r2SCAN+rVV10 predicts that the ordered Mg₀.₂₅Cd₀.₇₅Te(001) surface (I-42m) (top layer half a plane of Cd, then 2 Te) has an outer atoms move out from slab middle (Cd) of -1.51 Å.
r2SCAN predicts that Re4Al11 (P-1) has an elastic constant (C44) of 99.3 GPa, an elastic constant (C55) of 107 GPa, an elastic constant (C66) of 94.7 GPa, an elastic constant (C14) of -20.9 GPa, an elastic constant (C15) of 11.1 GPa and an elastic constant (C16) of 46.8 GPa.
HISS+SOC predicts that MgCd₂Te₃ (magnesium cadmium telluride) (C2) (+3% shear strain between [100] and [010]) has an electron effective mass of 0.12 electron masses.
r2SCAN gives intermetallic Pt₄CuZn₅ (P4/mmm) a resistivity times mean free path along worst axis of 12.8 ×10⁻¹⁶ Ω m².